Computed values

Calculations on AlIn2As3 [I-4m2] with MS2 yield a volume of the unit cell (Z = 2) of 316.0 Å³. With r²SCAN, we obtain for Cs3KRe2O8 [C2/m] a unit cell volume of 611.5 Å³ and a number of atoms in the cell of 28. Calculations on ZnNi2B [P21/m] with r²SCAN yield a cell volume of 79.52 Å³ and a number of formula units Z of 2. Calculations on NiFeSr3O6 [R-3c] with PBE+U yield a unit cell volume (hexagonal axes) of 881.1 Å³ and a number of atoms in the cell of 66. Calculations on Sc2GaN3 [P-3m1] with GGA-PBEsol yield a unit cell volume of 63.57 Å³, a number of formula units Z of 1 and a volume per atom of 10.60 Å³. Calculations on GaScO3 [R3c] with GGA-PBE yield a unit cell volume (hexagonal axes) of 329.1 Å³, a number of formula units Z of 6 and a volume per atom of 10.97 Å³. Calculations on Ti6RaO13 [P-1] with r2SCANh yield a unit-cell volume (Z = 2) of 462.8 Å³ and a volume per atom of 11.57 Å³. With SevenNet-0 (machine-learned potential), we obtain for ordered Ge0.5Sn0.5O2 [Cmmm] a unit cell volume of 133.8 Å³ and a number of atoms in the cell of 12. Calculations on Co2PtAl3 [P4/mmm] with GGA-PBEsol yield a conventional cell volume of 73.67 Å³, a number of atoms in the cell of 6 and a volume per atom of 12.28 Å³. Calculations on Sn3CoRe2 [Cmmm] with HSE03 yield a volume of the conventional unit cell (Z = 2) of 229.1 Å³ and a volume per atom of 19.09 Å³. With GGA-PBEsol, we obtain for BiLiF6 [R-3] a unit-cell volume (hexagonal axes, Z = 3) of 327.4 Å³. With PBE+D3(BJ), we obtain for InNa [Pm-3m] a volume of the conventional unit cell of 50.88 Å³ and a number of formula units Z of 1. Calculations on PtNbTi2 [Fm-3m] with GGA-PBEsol yield a unit cell volume (Z = 4) of 248.1 Å³. With PET-MAD-S 1.6 (machine-learned potential), we obtain for AlSc2F9 [P-3m1] a cell volume of 176.6 Å³ and a number of atoms in the cell of 12. Calculations on FeMnI6 [C2/m] with r2SCAN+U+rVV10 yield a unit-cell volume (Z = 2) of 570.9 Å³. With r²SCAN, we obtain for WNb4Ta3 [Pmmm] a volume of the conventional unit cell (8 atoms) of 141.8 Å³. With GGA-PBEsol, we obtain for Bi2SnZn [P4/mmm] (remark: doubtful: it relaxed to a cell whose proportions differ from the given one's by over 8%) a conventional cell volume (Z = 1) of 103.0 Å³. With r²SCAN, we obtain for BeBa3N2O [P4/mmm] a cell volume (7 atoms) of 144.6 Å³. Calculations on GaAu2 [I4/mmm] with PET-OMAD-S (machine-learned potential) (remark: doubtful: it relaxed to a cell whose proportions differ from the given one's by over 8%) yield a volume of the unit cell (Z = 2) of 101.1 Å³ and a volume per atom of 16.85 Å³. Calculations on orthorhombic perovskite NbKO3 with r²SCAN yield a volume of the unit cell (Z = 2) of 130.1 Å³. Calculations on PbO [Pcca] with r2SCAN+rVV10 yield a unit-cell volume (Z = 8) of 301.8 Å³ and a volume per atom of 18.86 Å³. With r²SCAN, we obtain for Yb4BaO5 [R-3m] a cell volume V (hexagonal axes) of 445.8 Å³ and a number of formula units Z of 3. Calculations on TaAu3Se4 [P-43m] with GGA-PBEsol yield a conventional cell volume of 217.2 Å³, a number of formula units Z of 1 and a volume per atom of 27.15 Å³. Calculations on Mo3Ta3Ge2Si [P-62m] with HSE06 yield a volume of the unit cell of 139.4 Å³, a number of formula units Z of 1 and a volume per atom of 15.49 Å³. Calculations on Sr2As2O3Se2 [Fdd2] with r²SCAN yield a volume of the conventional unit cell (Z = 8) of 1516 Å³. Calculations on AlAuTi [P-6m2] with r²SCAN yield a unit cell volume (3 atoms) of 49.61 Å³ and a volume per atom of 16.54 Å³. Calculations on TaIr2RuO8 [Cmm2] with CHGNet 0.3.0 (machine-learned potential) yield a volume of the unit cell of 270.4 Å³ and a number of formula units Z of 2. With HSE06, we obtain for Ca3Cd4 [Immm] a cell volume of 406.5 Å³, a number of atoms in the cell of 14 and a volume per atom of 29.04 Å³. With r²SCAN, we obtain for Cr2BiNaO8 [I-4m2] a volume of the unit cell (24 atoms) of 330.7 Å³ and a volume per atom of 13.78 Å³. With GGA-PBEsol, we obtain for BiSn2GaAu2 [P-4m2] a unit cell volume (6 atoms) of 145.4 Å³. Calculations on CoMn2Ge [F-43m] with r²SCAN (remark: doubtful: the run may have ended in a false, metastable or unconverged electronic or spin state) yield a cell volume V (Z = 4) of 210.7 Å³. Calculations on orthorhombic tridymite (SiO2) [C2221] with LDA yield a unit-cell volume (Z = 8) of 324.0 Å³ and a volume per atom of 13.50 Å³.